Simulation summary

DFT (r2SCAN) predicts that AlAuCa [P4/nmm, No. 129] has an electron-phonon resistivity at 300 K of 15 μΩ·cm.
DFT (r2SCAN) gives Ni2Si [Pnma] an electron-phonon resistivity at 300 K of 18 μΩ·cm. In experiments on Ni2Si (Pnma), the resistivity is 25 μΩ cm (orthorhombic, approximate).